{"formula": "CdAg2GeS4", "sg": "I-42m", "case": "uniaxial strain ε = -1% along [100]", "xc": "PET-OMat-S (machine-learned potential)", "volume per atom [Å³ per atom]": 23.6}
{"formula": "HfP2", "sg": "I4/mcm", "xc": "DFT-r2SCAN", "volume per atom [Å³ per atom]": 17.0}
{"formula": "Hf4RhIn", "sg": "P4/mmm", "xc": "vdW-DF3-opt2", "volume per atom [Å³ per atom]": 20.1}
{"formula": "RuB", "sg": "P63/mmc", "xc": "SOGGA", "volume per atom [Å³ per atom]": 9.9}
{"formula": "MnHg3Se4", "sg": "P-43m", "xc": "DFT-PBEsol", "volume per atom [Å³ per atom]": 27.6}
{"formula": "ZrTa7C4", "sg": "Pm", "xc": "DFT-HSE06", "volume per atom [Å³ per atom]": 14.1}
{"formula": "PtCo5Hf6", "sg": "Cmmm", "xc": "DFT-r2SCAN", "volume per atom [Å³ per atom]": 16.4}
{"formula": "Sc2MgSiN4", "sg": "I-42m", "xc": "DFT (LDA)", "volume per atom [Å³ per atom]": 12.3}
{"formula": "In7Ga2", "sg": "P-31m", "xc": "DFT-r2SCAN", "volume per atom [Å³ per atom]": 25.9}
{"formula": "SrGeSi4", "sg": "P-3m1", "xc": "DFT-r2SCAN", "volume per atom [Å³ per atom]": 22.3}
{"formula": "Sn2ZnLa3", "sg": "P4/mmm", "xc": "DFT-PBEsol", "volume per atom [Å³ per atom]": 27.5}
{"formula": "InCl3", "sg": "C2/m", "xc": "r2SCAN+D4", "volume per atom [Å³ per atom]": 26.9}
{"formula": "HfTi2Sb", "sg": "P4/mmm", "xc": "MACE-MPA-0 (machine-learned potential)", "volume per atom [Å³ per atom]": 19.4}
{"formula": "Sc4Au6CuAg", "sg": "I4mm", "xc": "vdW-DF3-opt2", "volume per atom [Å³ per atom]": 17.8}
{"formula": "Ga3ScZn2O8", "sg": "R-3m", "xc": "DFT-PBEsol", "volume per atom [Å³ per atom]": 10.7}
{"formula": "sillimanite-type lithium zinc fluorosulfate", "xc": "DFT-r2SCAN", "volume per atom [Å³ per atom]": 10.8}
{"formula": "Ni3Bi4", "sg": "C2/m", "xc": "DFT-r2SCAN", "volume per atom [Å³ per atom]": 21.5}
{"formula": "RhK2CsO2", "sg": "I4/mmm", "case": "ε_biax = +2% in the (001) plane", "xc": "DFT-HSE06", "volume per atom [Å³ per atom]": 24.7}
{"formula": "NFO", "sg": "I2_12_12_1", "xc": "r2SCAN+U", "volume per atom [Å³ per atom]": 10.5}
{"formula": "W8Cu", "sg": "I4/mmm", "xc": "MACE-MPA-0 (machine-learned potential)", "volume per atom [Å³ per atom]": 15.7}
{"formula": "ZnO0.938Te0.062", "sg": "P6_3mc", "case": "random alloy", "xc": "DFT-r2SCAN", "volume per atom [Å³ per atom]": 12.5}
{"formula": "Ag3Sn5", "sg": "Cm", "xc": "DFT-r2SCAN", "volume per atom [Å³ per atom]": 24.1}
{"formula": "Sn4Zn3AgBa2", "sg": "P-4m2", "xc": "DFT-r2SCAN", "volume per atom [Å³ per atom]": 25.9}
{"formula": "Sr2Cs2AsP", "sg": "P4mm", "xc": "r2SCAN+rVV10", "volume per atom [Å³ per atom]": 39.3}
{"formula": "RbBeVO4", "sg": "Pna21", "xc": "DFT-r2SCAN", "volume per atom [Å³ per atom]": 14.8}
{"formula": "C15H12CrN2O2S2", "sg": "P-1", "xc": "r2SCAN+rVV10", "volume per atom [Å³ per atom]": 10.6}
{"formula": "Ta6CN5", "sg": "Amm2", "xc": "HSEsol", "volume per atom [Å³ per atom]": 11.2}
{"formula": "ErTm5N6", "sg": "C2/m", "xc": "DFT-r2SCAN", "volume per atom [Å³ per atom]": 13.7}
{"formula": "SnZnAg2Se2S2", "sg": "C2", "xc": "r2SCAN+rVV10", "volume per atom [Å³ per atom]": 24.2}
{"formula": "InAl3SbAs3", "sg": "P3m1", "xc": "DFT-PBEsol", "volume per atom [Å³ per atom]": 25.7}
{"formula": "HfCaNa2Te4", "sg": "P2/m", "case": "P = 2 GPa", "xc": "DFT-r2SCAN", "volume per atom [Å³ per atom]": 28.9}
{"formula": "AgCa5", "sg": "Pnma", "xc": "DFT-r2SCAN", "volume per atom [Å³ per atom]": 37.6}